Simulation summary

crystal	symmetry	method	remark	result
Cs3Li3As2	P-3m1	r²SCAN	-	magnetic moment per formula unit 0.00 μB
C2Fe3Ni3Zn2	Fmmm	LDA	another spin order may be lower	net magnetic moment 2.90 μB/formula unit
Co4CuNi	P-6	HSEsol	-	magnetic moment per formula unit 8.62 μB
Ca5FGe3	I4/mcm	r²SCAN	-	net magnetic moment 0.89 μB per formula unit
Fe3Mn	P4/mmm	LDA	other calculations of this phase find no net moment	total magnetic moment per formula unit 7.00 μB
FeCo2PdN	P4/mmm	r²SCAN	-	magnetic moment 6.66 μB per formula unit
NOScV	P4/mmm	HSE	-	total magnetic moment 0.00 μB/formula unit
AgCd2S4Tl	Pc	r²SCAN+rVV10	-	magnetic moment 0.00 μB/formula unit
F8Li2PuY	I-4	r²SCAN	-	net magnetic moment per f.u. 5.00 μ_B
TlTaO3	C2/m	r²SCAN	-	net magnetic moment 0.00 μB/formula unit
CrNaP2S6	P2/c	GGA-PBE	-	total magnetic moment 0.00 μB per formula unit
AsCa2N3	C2/m	r²SCAN+rVV10	-	net magnetic moment 0.00 μB/formula unit
cubic gallium phosphide	-	r²SCANh	-	magnetic moment 0.00 μB per formula unit
Ga2LaTi2	I4/mmm	GGA-PBEsol	another spin order may be lower	total magnetic moment per formula unit 1.47 μB
Si2BAs	I-42d	r²SCAN+rVV10	-	total spin moment per formula unit 0.00 μB
BaIn2P2	P63/mmc	r²SCAN+rVV10	-	net moment 0.00 μB/formula unit
KO3RbSi	P21	r²SCAN	-	net moment 0.00 μB/formula unit
CrFe3Ta4	P4/mmm	MS1	-	magnetic moment per formula unit 2.28 μB
Hf2CSe	P63/mmc	r²SCAN	-	magnetic moment 0.00 μB/formula unit
Co3Pd2Pt	C2/m	HSE	another spin order may be lower	total spin moment 7.44 μB/formula unit
CuRh	Pmma	r²SCAN	another spin order may be lower	magnetic moment 0.95 μB/formula unit
Cu3SbTe4	I-42m	r²SCAN+rVV10	-	total spin moment 0.00 μB per formula unit
AgCa2Mg	Fm-3m	r²SCAN	-	magnetic moment 0.00 μB per formula unit
O2Rb5RhTe	P4/mmm	LDA	another spin order may be lower	net magnetic moment 2.00 μB per formula unit